r²SCAN+D4 run on rhombohedral LiAg₂BiCl₆ (R3) (remark: doubtful) finished: hole mass (harmonic mean over directions) = 2.303 m_e
r²SCAN+D3(BJ)-ATM run on monoclinic ScIn₂AlO₆ (C2/m) finished: hole mass (harmonic mean over directions) = 1.395 m_e
r²SCAN+D3(BJ) run on rhombohedral Zn₃ScAlS₆ (R3m) finished: hole mass (harmonic mean over directions) = 0.769 m_e
DFT-LDA run on triclinic C₅H₅N₃O (P1̄) (remark: doubtful) finished: hole mass (harmonic mean over directions) = 2.312 m_e
DFT-LDA run on trigonal ordered Mg₀.₅Zn₀.₅Se (P3m1) finished: hole mass (harmonic mean over directions) = 0.335 m_e, energy relative to the P-4m2 structure = 4.39 meV/atom
rev-vdW-DF2 run on monoclinic CH₇P₇O₄ (Pc) finished: hole mass (harmonic mean over directions) = 1.739 m_e
WC run on NaSnCl3 (Cm) (remark: doubtful) finished: hole mass (harmonic mean over directions) = 1.176 m_e
BEEF-vdW run on tetragonal AgHgPS₄ (I4̄) finished: hole mass (harmonic mean over directions) = 0.727 m_e
DFT (r2SCAN) run on rhombohedral Cs₂Na₂HgP₂ (R3̄m) (remark: doubtful) finished: hole mass (harmonic mean over directions) = 1.847 m_e
DFT (PBEsol) run on tetragonal FrSr₂F₅ (I4/mmm) (remark: doubtful) finished: hole mass (harmonic mean over directions) = 3.338 m_e
rev-vdW-DF2 run on bismuthinite (Bi₂S₃) (Pnma), -2% axial strain in the [001] direction finished: hole mass (harmonic mean over directions) = 0.837 m_e, energy relative to the unstrained cell = 1.834 meV/atom, uniaxial stress, positive in tension = -1.149 GPa
DFT-LDA run on MgCd3S2Se2 (Fmm2) finished: hole mass (harmonic mean over directions) = 0.279 m_e
DFT (r2SCAN) run on monoclinic K₂SrCd₂Te₄ (C2/m), (010) biaxial strain, ε_∥ = -2.4%, ε_⊥ = 0 (remark: doubtful) finished: hole mass (harmonic mean over directions) = 0.637 m_e
DFT (PBEsol) run on Cs2La2ZnCdSe6 (Amm2) finished: hole mass (harmonic mean over directions) = 0.615 m_e, shear modulus (Hill average) = 9.10 GPa, Young's modulus (Hill average) = 23.96 GPa, Poisson's ratio (Hill average) = 0.317, longitudinal speed of sound in a polycrystal = 2.579 km/s
DFT-LDA run on monoclinic ordered Mg₀.₅Hg₀.₅S (Cm) (remark: doubtful) finished: hole mass (harmonic mean over directions) = 0.904 m_e
rMS-RPBEl run on Na2CdMnCl6 (R3) (remark: doubtful) finished: hole mass (harmonic mean over directions) = 1.556 m_e